{"compound": "Nb4N5", "space_group": "I4/m, no. 87", "system": "N–Nb antisite pair, charge: 0", "method": "DFT (r2SCAN)", "remark": "ends as another defect, in which an exchanged atom lies far from the site that it was given", "formation energy of a close antisite pair [eV]": 6.25}
{"compound": "LaAlGe", "space_group": "I41md", "system": "Al and Ge on each other's sites, charge: 0", "method": "DFT (r2SCAN)", "formation energy of a close antisite pair [eV]": 0.66}
{"compound": "TaGe2", "space_group": "P6_222, no. 180", "system": "Ge–Ta antisite pair, charge: 0", "method": "DFT (r2SCAN)", "formation energy of a close antisite pair [eV]": 3.87}
{"compound": "BeSnP2", "space_group": "I-42d", "system": "Be and Sn on each other's sites, charge: 0", "method": "DFT (r2SCAN)", "formation energy of a close antisite pair [eV]": 1.11}
{"compound": "Bi2MnZr4", "space_group": "I4/mcm, no. 140", "system": "Bi–Zr antisite pair, charge: 0", "method": "DFT (r2SCAN)", "formation energy of a close antisite pair [eV]": 2.70}
{"compound": "B19 AuTi", "system": "Au–Ti antisite pair, charge: 0", "method": "DFT (r2SCAN)", "formation energy of a close antisite pair [eV]": 1.55}
{"compound": "ZnCaSi3O8", "space_group": "P-1, no. 2", "system": "Ca–Zn antisite pair, charge: 0", "method": "DFT (r2SCAN)", "formation energy of a close antisite pair [eV]": 1.69}
{"compound": "VNiF6", "space_group": "P-1, no. 2", "system": "Ni–V antisite pair, charge: 0", "method": "r2SCAN+U", "formation energy of a close antisite pair [eV]": 2.32}
{"compound": "Tm2Pd2In", "space_group": "P4/mbm", "system": "In and Pd on each other's sites, charge: 0", "method": "DFT (r2SCAN)", "formation energy of a close antisite pair [eV]": 1.57}
{"compound": "Sc4PtCu2Al", "space_group": "R-3m", "system": "Al and Pt on each other's sites, charge: 0", "method": "DFT (r2SCAN)", "formation energy of a close antisite pair [eV]": 0.13}
{"compound": "Y3LaS6", "space_group": "P2_1/m, no. 11", "system": "La–Y antisite pair, charge: 0", "method": "DFT (r2SCAN)", "formation energy of a close antisite pair [eV]": 0.52}
{"compound": "AgMg2AlTe4", "space_group": "I-42m", "system": "Ag and Mg on each other's sites, charge: 0", "method": "r2SCAN+rVV10", "formation energy of a close antisite pair [eV]": 0.32}